crystal, symmetry, method, result
Ba2Sr2SiGeS8, Pm, PET-OMAD-S+D3(BJ) (machine-learned potential), unit cell volume 337.0 Å³; number of formula units Z 1; volume per atom 24.07 Å³
PtNi3Al4, "Cmmm, No. 65", r2SCAN-L, unit cell volume 200.0 Å³; number of atoms in the cell 16
Rb4Ce3CrS8, "R-3m, No. 166", r2SCAN+rVV10, "unit cell volume (hexagonal axes, 48 atoms) 1324 Å³"
Zn2GeSe4, "I-42m, No. 121", r2SCAN+rVV10, unit cell volume 335.7 Å³; number of atoms in the cell 14
Mn2AlGaGe2, Imma, DFT-PBEsol, unit cell volume 345.4 Å³; number of formula units Z 4; volume per atom 14.39 Å³
Ce3AmO8, "R-3m, No. 166", DFT-r2SCAN, unit cell volume (hexagonal axes) 478.8 Å³; number of atoms in the cell 36
Mn2FeSn, F-43m, TM, unit cell volume 221.5 Å³; number of formula units Z 4; volume per atom 13.84 Å³
PbAl2ZrO6, "I-42m, No. 121", MACE-MPA-0+D3(BJ) (machine-learned potential), unit cell volume (Z = 2) 211.2 Å³